Simulation summary

TiAuIn2 [P4/mmm], -2.4% [001] uniaxial strain / PBEsol+DMFT / coefficient of the T-linear term in the electronic heat capacity: 5.944 mJ/(mol K²)
ScV3B8 [P6/mmm] / PBEsol+DMFT / coefficient of the T-linear term in the electronic heat capacity: 9.84 mJ/(mol K²)